Compound & Space group & Theory & Result \\
\hline
Ga1 Ge1 Ir1 Ru1 & F$\bar{4}$3m, cubic & r²SCAN & unit-cell volume (Z = 4) 220.3 Å³ \\
Pd6Pt2Sn & C2/m & r²SCAN & unit-cell volume (18 atoms) 277.9 Å³ \\
Mg1 Tl3 & P6$_{3}$/mmc, hexagonal & GGA-PBE & unit-cell volume (8 atoms) 232.3 Å³; volume per atom 29.04 Å³ \\
Hf1 N6 Ti2 Zr3 & P$\bar{3}$m1, trigonal & GGA-PBEsol & unit-cell volume 130.9 Å³; number of formula units Z 1 \\
Au4 Pd1 Zn1 & C2/m, monoclinic & r²SCAN & unit-cell volume 197.8 Å³; number of formula units Z 2; volume per atom 16.48 Å³ \\
Li3BaCaPN4 & P-1 & r²SCAN & unit-cell volume 239.2 Å³; number of formula units Z 2 \\
Na2PaBr6 & P-31c & r2SCAN+rVV10 & unit-cell volume (Z = 2) 578.0 Å³ \\
As3 Na1 O12 Si2 & R$\bar{3}$, rhombohedral & r2SCAN+rVV10 & unit-cell volume (hexagonal axes) 1232 Å³; number of atoms in the cell 108 \\
β-PtO2 & Pnnm & PET-OMAD-S (machine-learned potential) & unit-cell volume 63.68 Å³; number of atoms in the cell 6 \\
N1 Nb1 Ta1 & P3m1, trigonal & GGA-PBEsol & unit-cell volume 39.95 Å³; number of atoms in the cell 3; volume per atom 13.32 Å³ \\
BiNbTe4 & Imma & optB88-vdW & unit-cell volume 845.2 Å³; number of formula units Z 4; volume per atom 35.22 Å³ \\
Sc2Zn5Hg & Amm2 & MACE-MPA-0 (machine-learned potential) & unit-cell volume 279.7 Å³; number of formula units Z 2 \\
Cu1 Lu1 S1 Se1 & C2/m, monoclinic & GGA-PBEsol & unit-cell volume (16 atoms) 325.6 Å³ \\
As4 Cd1 Th5 & R3m, rhombohedral & r2SCAN+rVV10 & unit-cell volume (hexagonal axes) 838.8 Å³; number of atoms in the cell 30 \\
PtTi & R-3m & PET-OMAD-S (machine-learned potential) & unit-cell volume (hexagonal axes) 91.15 Å³; number of formula units Z 3 \\
As1 Cs1 P2 Rb1 & Fmmm, orthorhombic & r²SCAN & unit-cell volume 1432 Å³; number of formula units Z 8 \\